Calculated properties

AgTi3Se6 (R-3) by r2SCAN → cell volume V (hexagonal axes) 669.6 Å³, number of atoms in the cell 30, volume per atom 22.32 Å³
Ag-Zn-Tl compound Ag<sub>2</sub>Zn<sub>3</sub>Tl<sub>3</sub> (R32) by OFR2 → cell volume V (hexagonal axes, Z = 3) 484.4 Å³
zirconium titanium cobalt silicide (ZrTiCo<sub>2</sub>Si<sub>2</sub>) (Imma) by OFR2 → cell volume V 333.7 Å³, number of atoms in the cell 24, volume per atom 13.90 Å³
Ti<sub>2</sub>Co<sub>2</sub>NiCuInSn (Pmm2) by PBEsol → cell volume V 110.9 Å³, number of atoms in the cell 8, volume per atom 13.86 Å³
Na<sub>12</sub>Zn<sub>2</sub>SeS<sub>7</sub> (P3m1) by r2SCAN → cell volume V 473.8 Å³, number of formula units Z 1
Ti5CoC5 (P4/nmm) by r2SCAN → cell volume V 227.0 Å³, number of atoms in the cell 22
Ca-Ni-Pd compound Ca<sub>8</sub>NiPd<sub>2</sub> (Cm) by r2SCAN → cell volume V (22 atoms) 675.6 Å³, volume per atom 30.71 Å³
Nb3Ir2Pd (P4/mmm) by r2SCAN → cell volume V (Z = 1) 95.76 Å³
indium gallium aluminum nitride (In<sub>2</sub>GaAlN<sub>4</sub>) (I-4) by PET-MAD-S 1.6 (machine-learned potential) → cell volume V 208.4 Å³, number of formula units Z 2, volume per atom 13.03 Å³
Ca2BeN2 (I4/mmm) by r²SCAN+rVV10 → cell volume V 143.3 Å³, number of formula units Z 2
In3GaN2As2 (Cm) by r2SCAN → cell volume V 318.1 Å³, number of atoms in the cell 16, volume per atom 19.88 Å³
Ir-Ni-Zn compound IrNi<sub>4</sub>Zn<sub>5</sub> (P4/mmm) by PBEsol → cell volume V 118.7 Å³, number of formula units Z 1, volume per atom 11.87 Å³